First-principles data

B replacing Si at the interface between Si(001) and SiO₂, model with interface roughness, 1.69×10¹⁴ per cm² by r2SCAN (remark: a nearly equal site gives another shift; includes band bending; an idealized interface; this method failed its lab check) => dopant-induced potential step at the SiO₂/Si interface (positive when SiO₂ bands rise relative to Si) 0.80 eV
substitutional As impurity (Ge or Si site) at the SiO₂/Si₀.₇₅Ge₀.₂₅(001) interface, 0.83×10¹⁴ per cm² by r2SCAN (remark: a nearly equal site gives another shift; includes band bending; an idealized interface; this method failed its lab check) => electron potential energy step due to the dopant, SiO₂ side minus Si₀.₇₅Ge₀.₂₅ side -0.59 eV
interfacial Sb_Si in the graded model of SiO₂ on Si(111), 0.65×10¹⁴ per cm² by r2SCAN (remark: a nearly equal site gives another shift; includes band bending; an idealized interface; this method failed its lab check) => dopant-induced potential step at the SiO₂/Si interface (positive when SiO₂ bands rise relative to Si) -0.47 eV